Calculated properties

formula  space group  case  method  remark  result
Sc4Ru3Si (scandium ruthenium silicide)  P4/mmm, tetragonal  -  r²SCAN  -  scandium 3d density of states at the Fermi energy per eV per scandium atom 0.42; ruthenium 4d density of states at the Fermi energy per eV per ruthenium atom 0.34; silicon 3p density of states at the Fermi energy per eV per silicon atom 0.33
CsAg2I2Cl  Cmcm, orthorhombic  -  r2SCAN+rVV10  -  main component V_zz of the EFG tensor at Cs 5.22 ×10²¹ V/m²; electric field gradient asymmetry η at the cesium nucleus 0.21; magnitude of C_Q(Cs) 0.433 MHz; highest Cs NQR frequency 0.092 MHz; main component V_zz of the EFG tensor at Ag 5.20 ×10²¹ V/m²; electric field gradient asymmetry η at the silver nucleus 0.83
C16H13BrO  P-1, triclinic  -  r2SCAN+rVV10  -  energy spacing of the two uppermost valence bands 0.00 eV
Mo3Ga(110) [Pm-3n] with an Al(110) [Fm-3m] overlayer  -  -  r2SCAN+rVV10  -  interfacial work of separation 4.56 J/m^2; minimum interfacial distance 2.54 Å; CPD 0.307 eV
NaBS4O14  P21/c, monoclinic  -  r²SCAN  -  energy spacing of the two uppermost valence bands 0.00 eV
TaCo2B2 (tantalum cobalt boride)  Fmmm, orthorhombic  -  PBEsol  -  atomic volume 9 Å³ per atom
Hf2ZrN2 (hafnium zirconium nitride)  R-3m, rhombohedral  -  PBEsol + SOC  -  T_c using a Morel–Anderson pseudopotential μ* of 0.10 0.43 K; T_c using a Morel–Anderson pseudopotential μ* of 0.16 0.00 K
ZrAs on 4H-SiC(000-1)  -  -  r²SCAN  -  γ_int 2.03 J/m^2
Al4N3P  Pm, monoclinic  biaxial ε_∥ = +1.5%, (001) plane  HISS  -  lowest q = 0 optical phonon frequency ν_opt (minus sign if imaginary) 180.4 cm-1
KSbO3-type La3Ir3O11  -  -  HSE06  -  calculated energy gap for one spin direction 0.88 eV
intermetallic Nb5CrRu4  P4/mmm, tetragonal  -  r²SCAN  -  occupation n_4d per Nb atom 4.1; centre of gravity of the occupied Nb 4d states with respect to the Fermi energy -3.12 eV; occupation n_3d per Cr atom 5.2; centre of gravity of the occupied Cr 3d states with respect to the Fermi energy -1.81 eV; occupation n_4d per Ru atom 7.2; centre of gravity of the occupied Ru 4d states with respect to the Fermi energy -3.33 eV
C13H9BrN2O2Te  P21/c, monoclinic  -  r2SCAN+D3(BJ)  -  atomic volume 11 Å³ per atom
C6H8N2O2  P21/c, monoclinic  under 8 GPa  r2SCAN+D3(BJ)  doubtful  shortest bond length from N to its first coordination sphere 1.283 Å
intermetallic Sr2Pt2Zn15  R-3m, rhombohedral  -  r²SCAN  -  strontium 4d density of states at the Fermi energy per eV per strontium atom 0.59; platinum 5d density of states at the Fermi energy per eV per platinum atom 0.19; zinc 3d density of states at the Fermi energy per eV per zinc atom 0.007
intermetallic MgAu2ZnAl  P3m1, trigonal  -  PBEsol  -  ρλ along the c-axis 14.59 10⁻¹⁶ Ω m²
Ti6GaC  R-3  -  r²SCAN  -  atomic volume 16 Å³ per atom
delafossite YbAgO2  -  -  HSE06  -  calculated E_g 3.6 eV
ordered Rb1.5K0.5LiBi  P3m1, trigonal  -  r2SCAN+rVV10  -  energy above the convex hull 46 meV per atom; cohesive energy per atom 1.97 eV atom⁻¹; density 3.95 g cm⁻³; formation energy per atom including spin-orbit coupling -0.493 eV atom⁻¹
ordered ZrCuGa0.5Al0.5  P-6m2, hexagonal  -  HSE06  -  N(E) within ~0.2 eV of E_F 0.555 states/eV per atom
Tl2HgSnSe4  I-42m  -  AMSET without the carriers' screening of phonons (r2SCAN's bands fitted to HSE06's, with spin-orbit coupling)  -  relative contribution of polar optical phonons to electron scattering in the pure crystal at 900 K 97 %; thermoelectric power factor (PF) anisotropy ratio, best/worst axis, with electron doping optimised for the best axis (AMSET, T = 900 K) 1.4; peak n-type thermoelectric power factor S²σ at 900 K along the most favorable axis, from AMSET 17.1 μW/(cm K²); electrical conductivity at an electron concentration of 10¹⁹ cm⁻³ and 900 K (AMSET) 16 S/cm; μ_n from AMSET at 900 K and 10¹⁹ electrons/cm³ 10 cm2/V·s
AcCuSeO6  P312  -  PBEsol  -  elastic tensor component C44 58.58 GPa; Poisson's ratio (Hill) 0.332; polycrystalline longitudinal sound velocity 5.576 km s⁻¹; polycrystalline transverse sound velocity 2.796 km s⁻¹; Debye temperature from elastic wave velocities 398.0 K
HfNF  R-3m, rhombohedral  -  HSE06  -  calculated lowest direct bandgap 3.64 eV; calculated E_g^SOC 3.63 eV; calculated SOC-corrected minimum direct gap 3.63 eV
ordered Mg0.5Hg0.5O  C2/c, monoclinic  calculated at 600 K  r²SCAN  -  median phonon MFP for thermal transport 12 nm; median v_g of heat-carrying phonons 2.6 km s⁻¹; median τ of heat-carrying phonons 5.6 ps
PrPdP  P63/mmc  -  r2SCAN + SOC  The undoped crystal's own electrons and holes change the coefficient by 10 μV/K or more up to 10²¹ per cm³ at 300 K, up to 10²¹ at 600 K and up to 10²¹ at 900 K, and the second set's often at heavier doping and lower temperature too. Those values, of which some even have their sign reversed, hang on the overlap, and on giving electrons and holes the same relaxation time. r2SCAN can close a real gap. In the DFT code and without spin-orbit coupling, HSE06 gives these bands no gap  intrinsic thermopower at 300 K -4 uV/K; intrinsic thermopower at 600 K -10 uV/K; intrinsic thermopower at 900 K -14 uV/K
KSnSb (potassium tin antimonide)  P3m1, trigonal  temperature: 600, bands: hse06, carriers: electrons, doping: 19  AMSET without the carriers' screening of phonons (r2SCAN's bands fitted to HSE06's, with spin-orbit coupling)  -  Seebeck coefficient calculated with AMSET at 600 K and an electron concentration of 10¹⁹ cm⁻³ -340 uV/K; AMSET power factor at 600 K and optimal electron doping 37.9 μW/(cm K²); peak n-type thermoelectric power factor S²σ at 600 K along the most favorable axis, from AMSET 44.4 μW/(cm K²); thermoelectric power factor (PF) anisotropy ratio, best/worst axis, with electron doping optimised for the best axis (AMSET, T = 600 K) 1.8; zT_max (n-type, 600 K, assumed κ_lat) 1.16
BiSbO3  Pnnm, orthorhombic  -  r2SCAN+rVV10  -  E_f -1.3 eV atom⁻¹
Bi2Sn2S5 (bismuth tin sulfide)  P-3m1, trigonal  -  vdW-DF-cx  -  density 6.04 g cm⁻³; energy relative to the most stable decomposition products 34 meV per atom
CuMoF6 (copper molybdenum fluoride)  P-1, triclinic  -  HSE06  -  calculated lowest direct bandgap 2.25 eV
intermetallic Au2Cu2Sn  P4/mbm, tetragonal  neutral gold vacancy defect, 30-atom supercell, referenced to the pure elements  AM05  doubtful: it includes the strain energy of another functional's geometry  formation energy 1.6 eV
CdAl4Sb4S  R3m, rhombohedral  sulfur vacancy defect, at the chemical potential limit most favorable to the defect  r2SCAN+rVV10 with HSE06 band edges  -  defect formation energy at mid-gap 1.50 eV
Ti3VO8 (titanium vanadium oxide)  C222, orthorhombic  biaxial ε_∥ = -1.5%, (100) plane  PET-OMat-S (machine-learned potential)  -  energy relative to the unstrained structure 3.349 meV per atom; average in-plane stress (tensile positive) -3.062 GPa
gallium monoxide (GaO)  Immm, orthorhombic  (100) slab, thickness t = 9.8 Å  r2SCAN+rVV10  -  surface energy γ 1.3 J/m^2